Calculated properties

- As3 Sb1 Se2 Y6 (C2): PBEsol computed band gap 0.0 eV
- Cu6PNbS8 (P-4m2): HSE06 computed band gap 2.5 eV
- Cr3Si-type V₃Ni, +1.2% biaxial strain parallel to (001): r2SCAN computed band gap 0.0 eV; vs lab value: unstrained V3Ni (A15, Pm-3n): band gap 0 eV (a metal, no gap)
- Mo1 S2 Se6 Ti2 W1 (Pmm2), -1% biaxial strain parallel to (010): vdW-DF-cx computed band gap 0.0 eV
- Ca4 O11 Ti4 (Pm): HSE06 computed band gap 0.9 eV
- NiAlSn (I4mm): LDA computed band gap 0.0 eV
- Sb1 Te2 (P3̄m1): r²SCAN+rVV10 computed band gap 0.0 eV
- Mg6 Ni1 Pd4 Pt1 (I4/mmm), uniaxially strained by -1.6% along [001]: r²SCAN+SOC computed band gap 0.0 eV